First-principles data

[r2SCAN meta-GGA] Zn3Au4Cu2 (space group C2/m, monoclinic): conventional cell volume = 270.2 Å³, number of formula units Z = 2, volume per atom = 15.01 Å³
[r2SCAN meta-GGA] Zn2GeTe4 (space group I-42m): cell volume = 434.0 Å³, number of formula units Z = 2, volume per atom = 31.00 Å³